DFT results

With MS-B86bl, we obtain for Co1 Ir2 Ta1 [I-4m2] a cell volume V (Z = 2) of 110.7 Å³.
With HSE, we obtain for half-Heusler AuCaBi a cell volume V (Z = 4) of 330.0 Å³.
Calculations on Sc2TiSiO7 [Cm] with rigid-ion Morse (force field) yield a cell volume V of 274.6 Å³ and a number of formula units Z of 2.
Calculations on ZrWO2 [P-6] with MACE-MPA-0 (machine-learned potential) (remark: doubtful: it relaxed to a cell whose proportions differ from the given one's by over 8%) yield a cell volume V of 157.7 Å³ and a number of formula units Z of 3.